First-principles data

formula	space group	method	remark	result
glassy 50.4Ta2O5-19.5TiO2-18GeO2-12HfO2 (mol%)	-	r2SCAN+rVV10	a learned potential made the glass	mass density 7.008 g/cm3; E 96.441 GPa; average coordination number of the cations 5.578; mean bond length 1.953 Å; formation energy E_f -2.954 eV/atom
barium cobalt gallium nitride (BaCoGaN2)	P2_1	r2SCAN	-	ρ 5.50 g/cm3; formation energy ΔE_cp relative to the most competing phases 187 meV atom⁻¹; cohesive energy of the solid 4.24 eV/atom
intermetallic MgNbRhIr	F-43m	r2SCAN	elastically unstable	ρ 11.1 g/cm3
cesium nickel fluoride	Pm-3m	r2SCAN	-	ρ 5.668 g/cm3; mean nearest-neighbor separation 2.261 Å; lattice parameter a 4.176 Å; Cs-site bond length averaged over the 12 nearest neighbours 2.953 Å
magnesium cobalt phosphide (MgCoP)	Pnma	r2SCAN	-	ρ 4.87 g/cm3; cohesive energy of the solid 3.84 eV/atom; D(E_F) 0.419 per eV per atom
glassy Sb14Si10Te61Se15	-	r2SCAN+rVV10	a learned potential made the glass	mass density 5.248 g/cm3; E 17.651 GPa; mean coordination number (MCN) 2.477; mean bond length 2.700 Å; formation energy E_f -0.030 eV/atom
intermetallic WIrRh2	Cmcm	r2SCAN	-	ρ 17.04 g/cm3; mean nearest-neighbor separation 2.683 Å; lattice parameter a 5.468 Å; lattice parameter b 9.509 Å; lattice constant c 4.362 Å; average distance from Ir to its 12 nearest neighbors 2.717 Å
glassy Si36Ge28Te36	-	r2SCAN+rVV10	a learned potential made the glass	mass density 4.476 g/cm3; E 41.842 GPa; mean coordination number (MCN) 3.273; mean bond length 2.503 Å; formation energy E_f 0.103 eV/atom
copper aluminum oxide (CuAl3O5)	Cm	r2SCAN	-	ρ 4.32 g/cm3; formation energy ΔE_cp relative to the most competing phases 48 meV atom⁻¹; cohesive energy of the solid 6.02 eV/atom
scandium aluminum phosphide (ScAlP)	P4/nmm	r2SCAN+rVV10	-	ρ 3.21 g/cm3; formation energy ΔE_cp relative to the most competing phases 39 meV atom⁻¹; cohesive energy of the solid 4.93 eV/atom; D(E_F) 0.21 per eV per atom
Ca2Si3S	P-3m1	r2SCAN	-	ρ 2.45 g/cm3; formation energy ΔE_cp relative to the most competing phases 21 meV atom⁻¹; cohesive energy of the solid 4.54 eV/atom; D(E_F) 0.01 per eV per atom
intermetallic Ti2VPd	P4/mmm	PBEsol	-	ρ 7.11 g/cm3; formation energy ΔE_cp relative to the most competing phases 10 meV atom⁻¹; D(E_F) 0.85 per eV per atom
glassy 35.1Al2O3-32.4HfO2-21.6ZrO2-10.8TiO2 (mol%)	-	r2SCAN+rVV10	a learned potential made the glass	mass density 5.33 g/cm3
intermetallic ThNi7	P-3m1	r2SCAN	-	ρ 10.32 g/cm3; formation energy ΔE_cp relative to the most competing phases 24 meV atom⁻¹; cohesive energy of the solid 5.06 eV/atom; D(E_F) 1.01 per eV per atom
intermetallic Ba2Sr3Pd	Cmcm	r2SCAN	-	ρ 3.68 g/cm3; formation energy ΔE_cp relative to the most competing phases 40 meV atom⁻¹; cohesive energy of the solid 2.47 eV/atom; D(E_F) 0.62 per eV per atom
full-Heusler Pd2YSb	-	r2SCAN	elastically unstable	ρ 9.05 g/cm3